DFT results

[r²SCAN shifted to the HSE06 gap] YAgMgF₆ in P4₂nm: photon energy hν at the 1 per micron onset of direct absorption = 5.87 eV, calculated E_onset − Eg = 0.94 eV, photon energy hν at the 10 per micron onset of direct absorption = 8.28 eV, direct contribution to the absorption coefficient at 589 nm = 0.00 per μm, η_max of an ideal 0.5 μm thick solar cell (direct transitions only) = 0.0 %
[r²SCAN+rVV10 shifted to the HSE06 gap] C₁₄H₁₂Cl₂N₂O in P1̄: photon energy hν at the 1 per micron onset of direct absorption = 3.20 eV, calculated E_onset − Eg = 0.06 eV, photon energy hν at the 10 per micron onset of direct absorption = 3.26 eV, direct contribution to the absorption coefficient at 589 nm = 0.00 per μm, η_max of an ideal 0.5 μm thick solar cell (direct transitions only) = 2.8 %
[r²SCAN+rVV10 shifted to the HSE06 gap] SrSnF₄ in P4/nmm: photon energy hν at the 1 per micron onset of direct absorption = 4.54 eV, calculated E_onset − Eg = 0.25 eV, photon energy hν at the 10 per micron onset of direct absorption = 4.55 eV, direct contribution to the absorption coefficient at 589 nm = 0.00 per μm, η_max of an ideal 0.5 μm thick solar cell (direct transitions only) = 0.0 %
[r²SCAN+rVV10 shifted to the HSE06 gap] C₂H₈Cl₂CoN₄S₂ in Cc: photon energy hν at the 1 per micron onset of direct absorption = 3.81 eV, calculated E_onset − Eg = 0.13 eV, photon energy hν at the 10 per micron onset of direct absorption = 3.86 eV, direct contribution to the absorption coefficient at 589 nm = 0.00 per μm, η_max of an ideal 0.5 μm thick solar cell (direct transitions only) = 0.2 %